Simulation summary

## LiSbF4 (space group P213), holes
HSE06 + SOC results
remark: The holes are so heavy that they may hop rather than move in bands, which the calculation assumes
Seebeck coefficient at 300 K (doping 1e+18 per cm³): 807 μV/K
Seebeck coefficient at 300 K (doping 1e+19 per cm³): 608 μV/K
Seebeck coefficient at 300 K (doping 1e+20 per cm³): 410 μV/K
Seebeck coefficient at 300 K (doping 1e+21 per cm³): 208 μV/K

## SnBa4F10 (space group I4/m), holes
HSE06 + SOC results
remark: The holes are so heavy that they may hop rather than move in bands, which the calculation assumes
Seebeck coefficient at 300 K (doping 1e+18 per cm³): 750 μV/K
Seebeck coefficient at 300 K (doping 1e+19 per cm³): 552 μV/K
Seebeck coefficient at 300 K (doping 1e+20 per cm³): 352 μV/K
Seebeck coefficient at 300 K (doping 1e+21 per cm³): 144 μV/K

## CoO2H (space group R-3m), conduction electrons
HSE06 + SOC results
Seebeck coefficient at 300 K (doping 1e+18 per cm³): -673 μV/K
Seebeck coefficient at 300 K (doping 1e+19 per cm³): -475 μV/K
Seebeck coefficient at 300 K (doping 1e+20 per cm³): -280 μV/K
Seebeck coefficient at 300 K (doping 1e+21 per cm³): -112 μV/K

## double perovskite UCaSr2O6, conduction electrons
r2SCAN + SOC results
remark: The electrons are so heavy that they may hop rather than move in bands, which the calculation assumes
Seebeck coefficient at 300 K (doping 1e+18 per cm³): -799 μV/K
Seebeck coefficient at 300 K (doping 1e+19 per cm³): -600 μV/K
Seebeck coefficient at 300 K (doping 1e+20 per cm³): -402 μV/K
Seebeck coefficient at 300 K (doping 1e+21 per cm³): -198 μV/K

## CdMg2Te3 (space group Cc), holes
r2SCAN + SOC results
Seebeck coefficient at 300 K (doping 1e+18 per cm³): 527 μV/K
Seebeck coefficient at 300 K (doping 1e+19 per cm³): 331 μV/K
Seebeck coefficient at 300 K (doping 1e+20 per cm³): 150 μV/K
Seebeck coefficient at 300 K (doping 1e+21 per cm³): 45 μV/K

## cubic perovskite SrCsF3, holes
HSE06 + SOC results
Seebeck coefficient at 300 K (doping 1e+18 per cm³): 837 μV/K
Seebeck coefficient at 300 K (doping 1e+19 per cm³): 638 μV/K
Seebeck coefficient at 300 K (doping 1e+20 per cm³): 441 μV/K
Seebeck coefficient at 300 K (doping 1e+21 per cm³): 249 μV/K

## RuBa2H6 (space group Fm-3m), conduction electrons
r2SCAN + SOC results
Seebeck coefficient at 300 K (doping 1e+18 per cm³): -671 μV/K
Seebeck coefficient at 300 K (doping 1e+19 per cm³): -473 μV/K
Seebeck coefficient at 300 K (doping 1e+20 per cm³): -278 μV/K
Seebeck coefficient at 300 K (doping 1e+21 per cm³): -102 μV/K

## LaH3 (space group Fm-3m), holes
r2SCAN + SOC results
remark: The undoped crystal's own electrons and holes change the coefficient by 10 μV/K or more up to 10¹⁸ per cm³ at 300 K, up to 10¹⁹ at 600 K and up to 10²⁰ at 900 K, and the second set's often at heavier doping and lower temperature too. Those values hang on the gap, and on giving electrons and holes the same relaxation time. r2SCAN usually makes a gap too narrow. HSE06 gives these bands a gap of 0.21 eV
Seebeck coefficient at 300 K (doping 1e+18 per cm³): 92 μV/K
Seebeck coefficient at 300 K (doping 1e+19 per cm³): 126 μV/K
Seebeck coefficient at 300 K (doping 1e+20 per cm³): 34 μV/K

## PrBa2SbO6 (space group Fm-3m), conduction electrons
DFT-HSE06 results
Seebeck coefficient at 300 K (doping 1e+18 per cm³): -363 μV/K
Seebeck coefficient at 300 K (doping 1e+19 per cm³): -177 μV/K
Seebeck coefficient at 300 K (doping 1e+20 per cm³): -56 μV/K
Seebeck coefficient at 300 K (doping 1e+21 per cm³): -42 μV/K

## HfSrO3 (space group P4/mbm), holes
r2SCAN + SOC results
Seebeck coefficient at 300 K (doping 1e+18 per cm³): 662 μV/K
Seebeck coefficient at 300 K (doping 1e+19 per cm³): 465 μV/K
Seebeck coefficient at 300 K (doping 1e+20 per cm³): 273 μV/K
Seebeck coefficient at 300 K (doping 1e+21 per cm³): 120 μV/K

## hibonite (Al12CaO19), conduction electrons
r2SCAN + SOC results
Seebeck coefficient at 300 K (doping 1e+18 per cm³): -395 μV/K
Seebeck coefficient at 300 K (doping 1e+19 per cm³): -208 μV/K
Seebeck coefficient at 300 K (doping 1e+20 per cm³): -68 μV/K

## Al2Ba3S6 (space group C2/c), conduction electrons
HSE06 + SOC results
Seebeck coefficient at 300 K (doping 1e+18 per cm³): -595 μV/K
Seebeck coefficient at 300 K (doping 1e+19 per cm³): -398 μV/K
Seebeck coefficient at 300 K (doping 1e+20 per cm³): -206 μV/K
Seebeck coefficient at 300 K (doping 1e+21 per cm³): -64 μV/K

## ZnAg2SiO4 (space group Pc), conduction electrons
r2SCAN + SOC results
remark: The undoped crystal's own electrons and holes change the coefficient by 10 μV/K or more up to 10¹⁸ per cm³ at 900 K, and the second set's often at heavier doping and lower temperature too. Those values hang on the gap, and on giving electrons and holes the same relaxation time. r2SCAN usually makes a gap too narrow. HSE06 gives these bands a gap of 2.18 eV
Seebeck coefficient at 300 K (doping 1e+18 per cm³): -359 μV/K
Seebeck coefficient at 300 K (doping 1e+19 per cm³): -173 μV/K
Seebeck coefficient at 300 K (doping 1e+20 per cm³): -50 μV/K

## zinc-blende AgI, holes
HSE06 + SOC results
Seebeck coefficient at 300 K (doping 1e+18 per cm³): 505 μV/K
Seebeck coefficient at 300 K (doping 1e+19 per cm³): 309 μV/K
Seebeck coefficient at 300 K (doping 1e+20 per cm³): 132 μV/K
Seebeck coefficient at 300 K (doping 1e+21 per cm³): 36 μV/K

## Sr2Si5N8 (space group Pmn21), holes
r2SCAN + SOC results
Seebeck coefficient at 300 K (doping 1e+18 per cm³): 628 μV/K
Seebeck coefficient at 300 K (doping 1e+19 per cm³): 430 μV/K
Seebeck coefficient at 300 K (doping 1e+20 per cm³): 237 μV/K
Seebeck coefficient at 300 K (doping 1e+21 per cm³): 82 μV/K

## TlLuS2 (space group R-3m), holes
HSE06 + SOC results
Seebeck coefficient at 300 K (doping 1e+18 per cm³): 376 μV/K
Seebeck coefficient at 300 K (doping 1e+19 per cm³): 190 μV/K
Seebeck coefficient at 300 K (doping 1e+20 per cm³): 56 μV/K